Calculated properties

Rh2Cd3AuZn6 (I4mm) | SOGGA (remark: doubtful: the cell and its end members may not have kept one structure) | mixing enthalpy with respect to P4/mmm RhAu2Zn3 and P4/mmm RhCd2Zn3: -9.381 meV atom⁻¹